Computed values

Cu2Ni3Sc (space group #160)
functional: r2SCAN
unit cell volume (hexagonal axes, Z = 3): 223.9 Å³